Computed values

* hexagonal ordered MnSb₀.₂₅As₀.₇₅ (No. 187): DFT (r2SCAN) computed band gap with spin-orbit coupling 0.00 eV
* rhombohedral Sn₃WP₆O₂₄ (No. 146): DFT (r2SCAN) gap slope with pressure -1.5 meV/GPa, computed gap slope with log volume 0.09 eV, computed least direct gap slope with log volume -0.31 eV, hydrostatic bulk modulus 58.0 GPa
* tetragonal InNaTe₂ (No. 140): PBE+D3 energy of formation -0.57 eV per atom
* monoclinic Mg₄CsSbTe₃ (No. 4), (001)-oriented surface: HSE06, as a correction to r2SCAN+rVV10 surface ionisation energy by HSE06 6.84 eV, surface electron affinity by HSE06 at the most stable face 4.26 eV
* monoclinic MoOF₄ (No. 14): r2SCAN+rVV10 and r2SCAN mean longitudinal polar phonon 49 meV
* trigonal Cu₃MgSc₂ (No. 164): DFT (r2SCAN) bulk modulus 89 GPa
* trigonal Co₂TlK₃F₉ (No. 164): r2SCAN+U shifted to the HSE06 gap refractive index at 589 nm (across c) 1.79, refractive index at 589 nm (along c) 1.72
* orthorhombic Ni₃YSi₂ (No. 65): DFT (r2SCAN) density 6.562 g/cm³, mean distance to the nearest neighbour 2.446 Å, lattice constant a 4.901 Å, lattice constant b 8.564 Å, lattice constant c 3.872 Å, mean distance from the Si site to its 8 nearest neighbours 2.413 Å
* trigonal NiNaIO₆ (No. 149), negative charge carriers (e⁻): r2SCAN + spin-orbit coupling Seebeck coefficient at 900 K (doping 1e+18 per cm³) -831 μV/K, Seebeck coefficient at 900 K (doping 1e+19 per cm³) -636 μV/K, Seebeck coefficient at 900 K (doping 1e+20 per cm³) -437 μV/K, Seebeck coefficient at 900 K (doping 1e+21 per cm³) -239 μV/K
* rock salt-structured NaCl(001) covered by Zn(0001): r2SCAN+rVV10 with HSE06 band edges electron barrier 2.97 eV
* monoclinic PdBr₂ (No. 15), free holes: HSE06 + spin-orbit coupling Seebeck coefficient at 300 K (doping 1e+18 per cm³) 561 μV/K, Seebeck coefficient at 300 K (doping 1e+19 per cm³) 364 μV/K, Seebeck coefficient at 300 K (doping 1e+20 per cm³) 175 μV/K, Seebeck coefficient at 300 K (doping 1e+21 per cm³) 55 μV/K
* zinkosite (ZnSO₄), Cuᵢ: hybrid DFT (HSE06) (remark: further charges may be stable; By its imaginary polar vibration the perfect crystal would distort at 0 K, and these numbers are for the undistorted form) transition level above valence band (+2/+1) 2.37 eV, transition level below conduction band (+2/+1) 3.86 eV
* cubic BiNaS₂ (No. 227): r2SCAN+rVV10 energy of formation -0.90 eV per atom
* D019 Ni₃Zr (No. 194): DFT (r2SCAN) plasma energy (a) 2.1 eV, plasma energy (c) 2.9 eV
* rhombohedral BiHfTe (No. 166): mBEEF (remark: doubtful: it includes the strain energy of another functional's geometry) energy of formation -0.42 eV per atom
* half-Heusler ThNiSn(110) covered by FeB-type TiB(001): r2SCAN+rVV10 shortest distance across 2.13 Å, interface dipole 0.23 eV
* monoclinic Y₄PTe₂Se (No. 10): r2SCAN+rVV10 plasma frequency 3.25 eV, rms Fermi velocity 5.39 ×10⁵ m/s, resistivity times mean free path 26.5 ×10⁻¹⁶ Ω m², lowest plasma frequency 2.39 eV, highest plasma frequency 3.70 eV, resistivity times mean free path along best axis 20.7 ×10⁻¹⁶ Ω m²
* tetragonal Ga₂TaHf₂ (No. 127): DFT (r2SCAN) electrons per atom (filled shells, Ga 4p) 2.4, band centre from the Fermi level (filled shells, Ga 4p) -2.54 eV
* Zr4PtCu (P4/mmm): DFT (r2SCAN) interband ε2 (3 eV) 13, interband ε2 (5 eV) 14
* CuZn2(PO4)2 (P-1), at 600 K: DFT (r2SCAN) cubic forces at classical thermal displacements percent of harmonic 20, four phonon percent of heat carrying phonons scattering 13, tunnelling percent of conductivity 13
* orthorhombic ordered Hg₀.₅Cd₀.₅Te (No. 55): HSE06+D3 computed least direct gap 0.99 eV, computed band gap with spin-orbit coupling 0.73 eV, density 7.21 g/cm³, energy above competing phases 35 meV/atom
* monoclinic MnCoYBaO₅ (No. 8): hybrid DFT (HSE06) sizes of the largest moments within atomic spheres (Mn) 3.49 μB, sizes of the largest moments within atomic spheres (Co) 2.39 μB
* 3R-MoSeS: r2SCAN + spin-orbit coupling (remark: The undoped crystal's own electrons and holes change the coefficient by 10 μV/K or more up to 10¹⁸ per cm³ at 900 K, and the second set's often at heavier doping and lower temperature too. Those values hang on the gap, and on giving electrons and holes the same relaxation time. r2SCAN usually makes a gap too narrow. HSE06 gives these bands a gap of 1.34 eV) undoped Seebeck coefficient (a, 600 K) -85 μV/K, undoped Seebeck coefficient (a, 900 K) -39 μV/K, undoped Seebeck coefficient (c, 600 K) -193 μV/K, undoped Seebeck coefficient (c, 900 K) -126 μV/K
* rhombohedral PtBa₂K₂ (No. 166): DFT (r2SCAN) volume 57.1 Å³ per atom